DFT results

[r2SCAN+rVV10] cubic indium nitride: relative energy of the rock-salt structure = 120 meV per atom
[r2SCAN+rVV10] LiH (F-43m): relative energy of the rock-salt structure = -55 meV per atom